At the DFT-r2SCAN level, Ca4Ru2O9 (P21/c) shows a largest sphere-integrated spin magnetic moment of 1.45 μB and an energy difference E_non-AM − E_AM between the most stable non-altermagnetic and altermagnetic orders of -2.4 meV per magnetic atom.
At the r²SCAN+D3(BJ) level, InAg6Al (P4/mmm) shows a DOS near E_F (about ±0.2 eV) of 0.271 states/eV per atom.